Task: estimate the rVV10 result for Si2Se (Cmcm).
Answer: unit cell volume (Z = 4) 281.0 Å³

Task: estimate the r2SCAN result for cubic V6SnSb (Pm-3).
Answer: unit-cell volume (8 atoms) 119.1 Å³